Computed values

Formula, Symmetry, Functional, Remark, Result
orthorhombic Hf2BrCl5, Amm2, r²SCAN+rVV10, -, unit cell volume 426.6 Å³; number of atoms in the cell 16; volume per atom 26.66 Å³
L12 Ag3In, -, r2SCAN, -, unit cell volume (4 atoms) 73.41 Å³
tetragonal PrTiGe, P4/nmm, PBEsol, -, unit cell volume (6 atoms) 125.2 Å³
tetragonal Sc2RuZn2, I4/mmm, PBEsol, -, unit cell volume 164.8 Å³; number of atoms in the cell 10
Ti3CdC2, R-3m, r2SCAN, -, unit cell volume (hexagonal axes) 480.2 Å³; number of atoms in the cell 36; volume per atom 13.34 Å³
trigonal BaLaNi2As2, P-3m1, r2SCAN, -, unit cell volume 133.4 Å³; number of formula units Z 1; volume per atom 22.24 Å³
orthorhombic P3N3Cl3F3, Cmc21, r²SCAN+rVV10, -, unit cell volume (48 atoms) 857.3 Å³
tetragonal Cs3Sr2H7, I4/mmm, r2SCAN, -, unit cell volume (Z = 2) 598.1 Å³
Zn2AsI, Pna21, r2SCAN, -, unit cell volume (48 atoms) 1312 Å³
monoclinic Na3Mo8N12, C2/m, r2SCAN, -, unit cell volume (46 atoms) 489.4 Å³
cubic Au, Im-3m, PBE, -, unit cell volume 35.89 Å³; number of atoms in the cell 2; volume per atom 17.95 Å³
orthorhombic SiS2, Ibam, r²SCAN+D3(BJ), -, unit cell volume 289.7 Å³; number of atoms in the cell 12
monoclinic Bi2AlS4Cl, C2/m, r2SCAN, -, unit cell volume 375.9 Å³; number of formula units Z 2; volume per atom 23.49 Å³
tetragonal Ni5GeAs, P4/mmm, r2SCAN, -, unit cell volume (Z = 1) 83.44 Å³; volume per atom 11.92 Å³
orthorhombic Ca3Sn2O7, Cmcm, MACE-MPA-0 (machine-learned potential), -, unit cell volume 652.4 Å³; number of formula units Z 4
SnSi2, I4/mmm, PBEsol, -, unit cell volume (Z = 2) 113.0 Å³
monoclinic Nb2VN3, C2/m, r2SCAN, -, unit cell volume (Z = 4) 242.0 Å³
SrCrPa2O8, Cmmm, r2SCAN, -, unit cell volume (Z = 2) 341.3 Å³
orthorhombic ScFeO3, Amm2, CHGNet 0.3.0 (machine-learned potential), not the ground state, unit cell volume (Z = 2) 133.5 Å³
monoclinic Mn4GaAlB4, C2/m, SevenNet-0 (machine-learned potential), -, unit cell volume 186.1 Å³; number of formula units Z 2; volume per atom 9.305 Å³
orthorhombic Ru2Ni, Cmcm, PBEsol, -, unit cell volume 148.4 Å³; number of formula units Z 4
trigonal Li6Au2Zn, P-3m1, r2SCAN, -, unit cell volume (9 atoms) 135.3 Å³
tetragonal In4PAs2Sb, P-42m, GFN1-xTB (tight binding), -, unit cell volume 233.2 Å³; number of formula units Z 1
Al3GaGe2O10, Cm, MACE-MPA-0+D3(BJ) (machine-learned potential), -, unit cell volume 327.2 Å³; number of formula units Z 2
trigonal CaBi6S4, P-3m1, r2SCAN, -, unit cell volume (Z = 4) 1335 Å³
tetragonal LaCuAl3, I4mm, r2SCAN, -, unit cell volume (Z = 2) 196.0 Å³
tetragonal TaCo3, I4/mmm, PBEsol, -, unit cell volume 186.9 Å³; number of atoms in the cell 16
Y3Ir4Ga4, Immm, r2SCAN, -, unit cell volume (22 atoms) 407.2 Å³
rhombohedral Sb2Te3, R-3m, LDA, -, "unit cell volume (hexagonal axes, Z = 3) 470.7 Å³; volume per atom 31.38 Å³"
cubic Ba3NP, Pm-3m, PBE, -, unit cell volume (Z = 1) 158.9 Å³
YIn3Ga3AlN8, Pm, PBE, -, unit cell volume (Z = 1) 223.7 Å³; volume per atom 13.98 Å³
C49 ZrSi2, -, vdW-DF, -, unit cell volume 212.0 Å³; number of atoms in the cell 12